DFT results

[DFT-r2SCAN] Cs3PO3S (P21/m): electric field gradient Vzz at P = 3.53 ×10²¹ V/m², ηQ(P) = 0.11, electric field gradient Vzz at S = 14.4 ×10²¹ V/m², ηQ(S) = 0.02, S quadrupolar coupling magnitude = 24.2 MHz, highest ν_NQR(S) = 12.1 MHz
[DFT-r2SCAN] scandium manganese ruthenium boride (Sc2MnRu5B2) (P4/mbm): electric field gradient Vzz at Sc = 2.39 ×10²¹ V/m², ηQ(Sc) = 0.93, Sc quadrupolar coupling magnitude = 12.7 MHz, highest ν_NQR(Sc) = 2.47 MHz, electric field gradient Vzz at Mn = -2.33 ×10²¹ V/m², ηQ(Mn) = 0.00
[DFT-r2SCAN] copper iron titanium selenide (Cu6FeTiSe8) (P-42m): electric field gradient Vzz at Fe = -0.54 ×10²¹ V/m², ηQ(Fe) = 0.00, electric field gradient Vzz at Ti = 0.11 ×10²¹ V/m², ηQ(Ti) = 0.00, Ti quadrupolar coupling magnitude = 0.659 MHz, highest ν_NQR(Ti) = 0.141 MHz
[DFT-r2SCAN] neodymium niobium oxide (Nd3NbO7) (Cmcm): electric field gradient Vzz at Nb = 5.62 ×10²¹ V/m², ηQ(Nb) = 0.64, Nb quadrupolar coupling magnitude = 43.5 MHz, highest ν_NQR(Nb) = 7.00 MHz